Calculated properties

CIr₃Y (Pm3̄m) / r2SCAN meta-GGA / volume of the conventional unit cell (5 atoms) 73.45 Å³
ordered BaMgSe₀.₅S₁.₅ (Pmm2) / optB88-vdW / cell volume (8 atoms) 211.7 Å³ / volume per atom 26.46 Å³
Ni5Zn2Ge (I4/mmm) / r2SCAN meta-GGA / unit cell volume (Z = 2) 181.1 Å³ / volume per atom 11.32 Å³
D022 TiAl3 (I4/mmm) / DFT (PBEsol) / volume of the conventional unit cell (8 atoms) 124.6 Å³
O₂SbTi (C2/c) / r2SCAN+U / unit cell volume 2634 Å³ / number of formula units Z 40
GaNV₂ (R3̄m) / r2SCAN meta-GGA / unit cell volume (hexagonal axes, 12 atoms) 143.3 Å³
CaGaGeRh₃ (P6̄m2) / MS-PBEl / conventional cell volume (6 atoms) 102.9 Å³
F₅LuSr (C2/c) / HSE06 hybrid DFT / unit cell volume (28 atoms) 378.7 Å³
CsCl-type scandium monophosphide / PET-OMat-S (machine-learned potential) / unit cell volume 35.34 Å³ / number of atoms in the cell 2
niobium tetratelluride (P4/mcc) / DFT (PBE) / cell volume V (Z = 2) 303.7 Å³
Co6AgAl2 (Fmmm) / HSE06 hybrid DFT (remark: doubtful: it relaxed to a cell whose proportions differ from the given one's by over 8%) / volume of the conventional unit cell 470.1 Å³ / number of formula units Z 4 / volume per atom 13.06 Å³
NaTlS2 (P-6m2) / PET-OMat-S (machine-learned potential) / cell volume V 111.6 Å³ / number of formula units Z 1
O₂SrTl₂ (R3̄m) / DFT-LDA / volume of the unit cell (hexagonal axes, 15 atoms) 292.3 Å³
CHf₃N₃Ta (Pm3̄m) / HSE06 hybrid DFT / unit-cell volume 91.84 Å³ / number of formula units Z 1
alpha-strontium metasilicate (C2/c) / vdW-DF-cx / unit-cell volume 891.6 Å³ / number of formula units Z 12
rock-salt SnAs (Fm-3m) / PW91 / unit cell volume 194.9 Å³ / number of formula units Z 4
As₂Ga₂NbTi (P4mm) / DFT-LDA / cell volume (6 atoms) 96.79 Å³
Hf2NbN2 (R3m) / DFT (PBEsol) / volume of the unit cell (hexagonal axes, 15 atoms) 196.4 Å³
CSn₉ (R3m) / HISS / unit cell volume (hexagonal axes, 30 atoms) 921.3 Å³
AlO₄ScZn (R3m) / PET-OMAD-S (machine-learned potential) / conventional cell volume (hexagonal axes) 226.1 Å³ / number of atoms in the cell 21 / volume per atom 10.77 Å³
BCu₂GaS₄ (I4̄2m) / DFT (PBEsol) / volume of the unit cell (16 atoms) 254.5 Å³
ZnB2GeO6 (R-3) / SevenNet-0 (machine-learned potential) / conventional cell volume (hexagonal axes, Z = 3) 274.0 Å³
GaN₅Sc₄ (Immm) / HSE06 hybrid DFT / conventional cell volume 220.3 Å³ / number of formula units Z 2 / volume per atom 11.01 Å³
CuInSe (R3̄m) / r2SCAN meta-GGA / volume of the unit cell (hexagonal axes, Z = 12) 877.4 Å³